Computed values

Formula  Symmetry  Method  Result
tetragonal ZrV₂Ga₄  I4/mmm  PET-OMat-S (machine-learned potential)  volume of the unit cell 219.9 Å³; number of formula units Z 2
monoclinic Ru₃Co₅Ni₂  Cm  DFT (PBEsol)  volume of the unit cell 226.2 Å³; number of atoms in the cell 20
trigonal In₃ScAl₂N₆  P31m  LAK  volume of the unit cell 166.8 Å³; number of atoms in the cell 12
RhTe2  Pnnm  r2SCAN+rVV10  volume of the unit cell (6 atoms) 143.0 Å³; volume per atom 23.83 Å³
ZnSe  P3m1  r2SCAN meta-GGA  volume of the unit cell (Z = 8) 363.9 Å³
AgHV2O6  R3  PET-MAD-S 1.6 (machine-learned potential)  volume of the unit cell (hexagonal axes) 321.7 Å³; number of formula units Z 3
zinc-blende magnesium telluride  -  DFT (PBEsol)  volume of the unit cell (8 atoms) 266.6 Å³
orthorhombic TlNi₂S₃  Cmcm  r2SCAN+rVV10  volume of the unit cell (24 atoms) 459.6 Å³; volume per atom 19.15 Å³